Simulation summary

Within PET-OMAD-S (machine-learned potential), W₂GeP (Cmm2, #35) is found to have a unit cell volume (8 atoms) of 115.1 Å³ and a volume per atom of 14.39 Å³. Within DFT-PBEsol, Ge₉C₅ (R3m, #160) is found to have a volume of the conventional unit cell (hexagonal axes, Z = 3) of 610.3 Å³. ErMn₂F₈ (I4̄2m, #121) was studied in PBE+U, where its conventional cell volume equals 280.7 Å³ and its number of formula units Z equals 2. AuLuSSe (R3m, #160) was studied in DFT-PBE, where its unit-cell volume (hexagonal axes) equals 293.8 Å³, its number of atoms in the cell equals 12 and its volume per atom equals 24.48 Å³. Ta₂FeB₂ (P4/mbm, #127) was studied in DFT-r2SCAN, where its unit cell volume (10 atoms) equals 112.6 Å³ and its volume per atom equals 11.26 Å³. CuCo₃ (R3̄m, #166) was studied in PET-OMat-S (machine-learned potential), where its volume of the unit cell (hexagonal axes, Z = 3) equals 133.1 Å³ and its volume per atom equals 11.09 Å³. ZrSnTeS₂Se (Cm, #8) was studied in r²SCAN+rVV10, where its unit cell volume equals 646.1 Å³ and its number of atoms in the cell equals 24. AlGeTe₃ (P3̄1m, #162) was studied in HSE06+D3, where its unit cell volume (10 atoms) equals 277.1 Å³.